Calculated properties

Q: What does AMSET (on r²SCAN's bands) give for ordered AgIn₀.₅Ga₀.₅O₂ in R3̄m (wavelength: 355, thickness: 2000, diameter: 80, bias: 5, gap: HSE06, bands: semilocal)?
A: The electron mobility in the photodiode is 213.2 cm²/Vs and the hole mobility in the photodiode is 22.7 cm²/Vs.